When NaGdO2 (sodium gadolinium oxide) in I41/amd (temperature: 300 K) is calculated with r2SCAN, the third- to second-order force ratio F3/F2 in percent at classical thermal displacements is 16, the percentage contribution of four-phonon processes to the scattering of heat-carrying phonons is 22 and the percentage of lattice thermal conductivity from wave-like tunnelling is 5.
When Mg2NiF6 (magnesium nickel fluoride) in P42/mnm (temperature: 600 K) is calculated with r2SCAN+U, the third- to second-order force ratio F3/F2 in percent at classical thermal displacements is 28, the percentage contribution of four-phonon processes to the scattering of heat-carrying phonons is 14 and the percentage of lattice thermal conductivity from wave-like tunnelling is 14.
When ZnZrNb2O8 (zinc zirconium niobium oxide) in P2 (temperature: 300 K) is calculated with r2SCAN, the third- to second-order force ratio F3/F2 in percent at classical thermal displacements is 14, the percentage contribution of four-phonon processes to the scattering of heat-carrying phonons is 9 and the percentage of lattice thermal conductivity from wave-like tunnelling is 17.
When β-AlF3 (temperature: 300 K) is calculated with r2SCAN, the third- to second-order force ratio F3/F2 in percent at classical thermal displacements is 14, the percentage contribution of four-phonon processes to the scattering of heat-carrying phonons is 7 and the percentage of lattice thermal conductivity from wave-like tunnelling is 8.